Computed values

We ran DFT (r2SCAN) on Sr2Ga2Sn3 (Cmcm, No. 63) and found that its interband imaginary permittivity ε″ at 3 eV is 15 and its interband imaginary permittivity ε″ at 5 eV is 4.8.
We ran DFT (r2SCAN) on Hf4AlSnN2 (P-6m2) and found that its interband imaginary permittivity ε″ at 3 eV is 17 and its interband imaginary permittivity ε″ at 5 eV is 6.8.
When TaRhPt2 (Amm2, No. 38) is calculated with DFT (r2SCAN), the interband imaginary permittivity ε″ at 0.5 eV is 40, the interband imaginary permittivity ε″ at 0.75 eV is 34, the interband imaginary permittivity ε″ at 1 eV is 34, the interband imaginary permittivity ε″ at 1.25 eV is 33, the interband imaginary permittivity ε″ at 1.5 eV is 29 and the interband imaginary permittivity ε″ at 2 eV is 33.
We ran DFT (r2SCAN) on NbPd9Ga2 (P4/mmm) and found that its interband imaginary permittivity ε″ at 0.5 eV is 30, its interband imaginary permittivity ε″ at 0.75 eV is 35, its interband imaginary permittivity ε″ at 1 eV is 45, its interband imaginary permittivity ε″ at 1.25 eV is 42, its interband imaginary permittivity ε″ at 1.5 eV is 42 and its interband imaginary permittivity ε″ at 2 eV is 39.
We ran DFT (r2SCAN) on Sc3Fe2Zn (P4/mmm, No. 123) and found that its interband imaginary permittivity ε″ at 3 eV is 11 and its interband imaginary permittivity ε″ at 5 eV is 8.6.
We ran r2SCAN+U on KFeTc2O8 (C2/m, No. 12) and found that its interband imaginary permittivity ε″ at 3 eV is 0.49 and its interband imaginary permittivity ε″ at 5 eV is 3.9.
When La3PdPt2In3 (P-62m, No. 189) is calculated with DFT (r2SCAN), the interband imaginary permittivity ε″ at 3 eV is 11 and the interband imaginary permittivity ε″ at 5 eV is 7.8.
When HfZr6Nb (Amm2, No. 38) is calculated with DFT (r2SCAN), the interband imaginary permittivity ε″ at 3 eV is 17 and the interband imaginary permittivity ε″ at 5 eV is 8.1.
When YRuAl11 (C2/m) is calculated with DFT (r2SCAN), the interband imaginary permittivity ε″ at 0.5 eV is 138, the interband imaginary permittivity ε″ at 0.75 eV is 95, the interband imaginary permittivity ε″ at 1 eV is 65, the interband imaginary permittivity ε″ at 1.25 eV is 51, the interband imaginary permittivity ε″ at 1.5 eV is 40 and the interband imaginary permittivity ε″ at 2 eV is 29.
We ran DFT (r2SCAN) on Hf2NiPt (Amm2, No. 38) and found that its interband imaginary permittivity ε″ at 0.5 eV is 58, its interband imaginary permittivity ε″ at 0.75 eV is 55, its interband imaginary permittivity ε″ at 1 eV is 43, its interband imaginary permittivity ε″ at 1.25 eV is 34, its interband imaginary permittivity ε″ at 1.5 eV is 27 and its interband imaginary permittivity ε″ at 2 eV is 16.
We ran DFT (r2SCAN) on YZnAl (P-6m2, No. 187) and found that its interband imaginary permittivity ε″ at 3 eV is 13 and its interband imaginary permittivity ε″ at 5 eV is 8.2.
When MnCoB (Fmmm) is calculated with DFT (r2SCAN), the interband imaginary permittivity ε″ at 0.5 eV is 61, the interband imaginary permittivity ε″ at 0.75 eV is 46, the interband imaginary permittivity ε″ at 1 eV is 38, the interband imaginary permittivity ε″ at 1.25 eV is 34, the interband imaginary permittivity ε″ at 1.5 eV is 26 and the interband imaginary permittivity ε″ at 2 eV is 23.
We ran DFT (r2SCAN) on CaMg6Al (Amm2) and found that its interband imaginary permittivity ε″ at 3 eV is 4.3 and its interband imaginary permittivity ε″ at 5 eV is 1.6.
We ran DFT (r2SCAN) on HfNi3 (P63/mmc, No. 194) and found that its interband imaginary permittivity ε″ at 0.5 eV is 20, its interband imaginary permittivity ε″ at 0.75 eV is 27, its interband imaginary permittivity ε″ at 1 eV is 29, its interband imaginary permittivity ε″ at 1.25 eV is 37, its interband imaginary permittivity ε″ at 1.5 eV is 45 and its interband imaginary permittivity ε″ at 2 eV is 30.
We ran DFT (r2SCAN) on Y4AgGa12 (Im-3m, No. 229) and found that its interband imaginary permittivity ε″ at 0.5 eV is 108, its interband imaginary permittivity ε″ at 0.75 eV is 70, its interband imaginary permittivity ε″ at 1 eV is 63, its interband imaginary permittivity ε″ at 1.25 eV is 46, its interband imaginary permittivity ε″ at 1.5 eV is 43 and its interband imaginary permittivity ε″ at 2 eV is 27.
When Hf3In4 (P4/mbm, No. 127) is calculated with DFT (r2SCAN), the interband imaginary permittivity ε″ at 3 eV is 17 and the interband imaginary permittivity ε″ at 5 eV is 9.4.